Computed values

| Compound | Space group | Theory | Remark | Result |
|---|---|---|---|---|
| HfPd6Sn | P4/mmm | BEEF-vdW | - | volume of the unit cell 133.4 Å³; number of atoms in the cell 8 |
| LiBaB9O15 | R-3c | rev-vdW-DF2 | - | unit cell volume (hexagonal axes) 1802 Å³; number of formula units Z 6 |
| CaZn2Al2 | Fmmm | PET-OMAD-S (machine-learned potential) | - | unit cell volume 373.1 Å³; number of atoms in the cell 20 |
| Ta4WSiB2 | I4/mcm | PBE | - | volume of the unit cell (Z = 4) 441.9 Å³ |
| Ca2Pd4SiGeAs2 | Amm2 | r²SCAN | - | unit cell volume (20 atoms) 367.7 Å³; volume per atom 18.39 Å³ |
| SnPb4HgSe6 | C2 | PBEsol | - | unit cell volume (24 atoms) 652.3 Å³; volume per atom 27.18 Å³ |
| CaMg2S3 | Immm | r²SCAN | - | unit-cell volume (Z = 2) 233.9 Å³ |
| BaYMn4P4 | P4/mmm | PBEsol | - | cell volume V 158.9 Å³; number of formula units Z 1 |
| Ne | P63/mmc | r²SCAN+D3(BJ) | doubtful: two programs disagree under rVV10 | cell volume V 34.60 Å³; number of atoms in the cell 2 |
| Ni3Cu | I4/mmm | PBE | - | volume of the unit cell 88.96 Å³; number of formula units Z 2 |
| Ag2CdGeS2Se2 | Fmm2 | r²SCAN | - | volume of the unit cell 789.2 Å³; number of atoms in the cell 32 |
| Sb2Bi2Se3Te3 | Cm | rev-vdW-DF2 | - | cell volume V 615.7 Å³; number of atoms in the cell 20; volume per atom 30.79 Å³ |
| Co2CuSn4 | C2/m | r²SCAN | - | unit-cell volume 257.5 Å³; number of atoms in the cell 14 |
| Li2NaInI4 | P2/m | PBEsol | - | volume of the unit cell (8 atoms) 248.6 Å³ |
| MnSc2HfSe6 | P-1 | r²SCAN+rVV10 | - | volume of the conventional unit cell 470.0 Å³; number of atoms in the cell 20 |
| Na2BiNbO6 | R-3 | r²SCAN | - | unit-cell volume (hexagonal axes) 811.8 Å³; number of atoms in the cell 60 |
| Rb2NaCeF8 | I-4m2 | r²SCAN | - | unit cell volume (Z = 2) 426.0 Å³ |
| La3Cu4P4O2 | I4/mmm | PBEsol | - | conventional cell volume (Z = 2) 423.5 Å³ |
| Heusler Co2FeSi | - | vdW-DF3-opt2 | - | unit cell volume (16 atoms) 174.4 Å³ |
| carbon diselenide | P42/mnm | optB88-vdW | - | unit cell volume 182.7 Å³; number of atoms in the cell 6 |
| B20 cobalt monogermanide | P213 | SevenNet-l3i5 (machine-learned potential) | - | unit cell volume 100.1 Å³; number of formula units Z 4 |
| C14 CaMg2 | - | PBE | - | conventional cell volume 339.7 Å³; number of atoms in the cell 12 |
| TlSbTe2 | R-3m | LDA | - | unit-cell volume (hexagonal axes) 372.1 Å³; number of formula units Z 3 |
| NiPtTe10 | C2/m | PBEsol | - | unit-cell volume 661.9 Å³; number of formula units Z 2; volume per atom 27.58 Å³ |